{"compound": "Ir₂Ba₂GeSi", "space_group": "P4mm", "method": "r2SCAN+rVV10", "volume of the conventional unit cell (6 atoms) [Å³]": 167.4}
{"compound": "Ta3Ti", "space_group": "Fm-3m", "method": "DFT (r2SCAN)", "volume of the unit cell (Z = 4) [Å³]": 284.5, "volume per atom [Å³]": 17.78}
{"compound": "Ti₂Ag₄SeSTe₄", "space_group": "Cm", "method": "HISS+SOC", "conventional cell volume [Å³]": 693.3, "number of formula units Z": 2}
{"compound": "InBaP", "space_group": "P3m1", "method": "r2SCAN+rVV10", "volume of the conventional unit cell (3 atoms) [Å³]": 92.67, "volume per atom [Å³]": 30.89}
{"compound": "NpIn₂TlBr₆", "space_group": "R3", "method": "r2SCAN+rVV10", "unit cell volume (hexagonal axes, Z = 3) [Å³]": 1070, "volume per atom [Å³]": 35.68}
{"compound": "In7Pb2", "space_group": "P-31m", "method": "DFT (r2SCAN)", "unit cell volume (9 atoms) [Å³]": 247.6}
{"compound": "V₆Ca₇SrO₁₄", "space_group": "R3̄", "method": "r2SCAN+U", "unit cell volume (hexagonal axes, 84 atoms) [Å³]": 1021, "volume per atom [Å³]": 12.16}
{"compound": "WNiO₄", "space_group": "P1̄", "method": "DFT (r2SCAN)", "remark": "not the ground state", "conventional cell volume [Å³]": 127.2, "number of atoms in the cell": 12}
{"compound": "BiTlS₂", "space_group": "R3̄m", "method": "DFT (LDA)", "unit-cell volume (hexagonal axes, 12 atoms) [Å³]": 302.8, "volume per atom [Å³]": 25.23}
{"compound": "Al₃GaN₃P", "space_group": "Amm2", "method": "PET-OMat-S (machine-learned potential)", "unit cell volume (16 atoms) [Å³]": 208.2, "volume per atom [Å³]": 13.01}
{"compound": "La₃BN", "space_group": "Pnma", "method": "DFT (r2SCAN)", "cell volume V (Z = 4) [Å³]": 460.8}
{"compound": "Sc3TiNi4", "space_group": "P4/mmm", "method": "DFT (r2SCAN)", "unit cell volume (8 atoms) [Å³]": 120.4}